DFT results

r²SCAN+rVV10 gives the tin(IV) fluoride (001)/hexagonal cadmium sulfide (101̄0) interface an interface separation energy of 0.24 J m⁻², a shortest distance across the interface of 2.90 Å and an interface dipole potential of 0.75 eV.
r²SCAN+rVV10 predicts that the sodium fluoride (100)/Ba₂ZrO₄(001) interface has an interface separation energy of 0.459 J m⁻², a shortest distance across the interface of 2.38 Å and an interface dipole potential of 0.113 eV.
r²SCAN+rVV10 gives the technetium(0001)/zinc tin phosphide (110) interface, lattice match 2 (remark: this method failed a lab check: work of separation) an interface separation energy of 2.71 J m⁻².
r²SCAN+rVV10 predicts that the nickel(100)/calcium oxide (100) interface (remark: this method failed a lab check: work of separation) has an interface separation energy of 1.44 J m⁻².
r²SCAN+rVV10 gives Cr(110) on CaWO4(112) (scheelite structure) (remark: this method failed a lab check: a work of adhesion's change between two substrates) a work of interfacial separation per unit area of 1.26 J m⁻², a work of adhesion (limited to the metal's work of cohesion) of 1.26 J m⁻² and a wetting angle θ of 127 deg.
r²SCAN+rVV10 gives Fm-3m RbCl(100) on I4/mmm Ca4Sb2O(001) an interface separation energy of 0.621 J m⁻², a shortest distance across the interface of 2.90 Å and an interface dipole potential of -1.86 eV.
r²SCAN+rVV10 gives Rh(111) on NaTaO3(120) (orthorhombic perovskite structure) (remark: this method failed a lab check: a work of adhesion's change between two substrates) a work of interfacial separation per unit area of 1.20 J m⁻², a work of adhesion (limited to the metal's work of cohesion) of 1.20 J m⁻² and a wetting angle θ of 123 deg.
r²SCAN+rVV10 gives Fd-3m ZrW2(110) on Pnma NdRhO3(100) (remark: this method failed a lab check: work of separation) an interface separation energy of 5.23 J m⁻².
r²SCAN+rVV10 gives the YNiSb(100)/Mg₃NF₃(100) interface an interface separation energy of 0.99 J m⁻², a shortest distance across the interface of 1.90 Å and an interface dipole potential of 1.18 eV.
r²SCAN+rVV10 predicts that the Pd₃Sn(100)/Cu₃Au(100) interface has an interface separation energy of 3.51 J m⁻², a shortest distance across the interface of 2.48 Å and a contact potential difference of 0.46 eV.
r²SCAN+rVV10 gives the strontium sulfide (100)/YAG(100) interface an interface separation energy of 0.908 J m⁻², a shortest distance across the interface of 2.25 Å and an interface dipole potential of -0.361 eV.
r²SCAN+rVV10 gives the indium(101)/Ti₂AlC(0001) interface an interface separation energy of 3.01 J m⁻², a shortest distance across the interface of 2.87 Å and a contact potential difference of -0.82 eV.
r²SCAN+rVV10 gives the ThNi₂(0001)/magnesium oxide (100) interface (remark: this method failed a lab check: work of separation) an interface separation energy of 0.980 J m⁻².
r²SCAN+rVV10 gives Pnma LaYO3(110) on P63mc InN(10-10) an interface separation energy of 1.31 J m⁻², a shortest distance across the interface of 2.07 Å and an interface dipole potential of -2.01 eV.
r²SCAN+rVV10 gives Pm-3m YZn(100) on I41/a SrMoO4(001) (remark: this method failed a lab check: work of separation) an interface separation energy of 1.83 J m⁻².
r²SCAN+rVV10 gives the BaMg₂Sb₂(0001)/bismuth telluride (0001) interface an interface separation energy of 0.37 J m⁻² and a shortest distance across the interface of 2.92 Å.
r²SCAN+rVV10 predicts that R-3m Bi2Te2Se(0001) on Fm-3m SrSe(100) has an interface separation energy of 0.30 J m⁻², a shortest distance across the interface of 3.56 Å and an interface dipole potential of 0.25 eV.
r²SCAN+rVV10 predicts that the platinum dioxide (110)/calcium orthostannate (101) interface has an interface separation energy of 1.44 J m⁻², a shortest distance across the interface of 1.98 Å and an interface dipole potential of 1.80 eV.
r²SCAN+rVV10 predicts that palladium(001) on olivine-type beryllium aluminate (100) (remark: this method failed a lab check: a work of adhesion's change between two substrates) has a work of interfacial separation per unit area of 1.75 J m⁻², a work of adhesion (limited to the metal's work of cohesion) of 1.75 J m⁻² and a wetting angle θ of 99 deg.
r²SCAN+rVV10 gives the RbDyO₂(0001)/titanium dioxide (100) (P4₂/mnm) interface an interface separation energy of 0.48 J m⁻², a shortest distance across the interface of 2.98 Å and an interface dipole potential of -3.88 eV.
r²SCAN+rVV10 predicts that the molybdenum diselenide (0001)/ScAlN₂(100) [wurtzite (11-20)] interface has an interface separation energy of 0.555 J m⁻², a shortest distance across the interface of 2.93 Å and an interface dipole potential of 0.835 eV.
r²SCAN+rVV10 gives the cubic carbon(100)/GeAsSe(001) interface an interface separation energy of 0.22 J m⁻², a shortest distance across the interface of 2.08 Å and an interface dipole potential of 1.12 eV.
r²SCAN+rVV10 gives the platinum manganese (110)/sodium selenide (111) interface (remark: this method failed a lab check: work of separation) an interface separation energy of 0.720 J m⁻².
r²SCAN+rVV10 gives P63/mmc MoS2(0001) on R-3c Al2O3(0001) an interface separation energy of 0.473 J m⁻², a shortest distance across the interface of 2.79 Å and an interface dipole potential of -0.600 eV.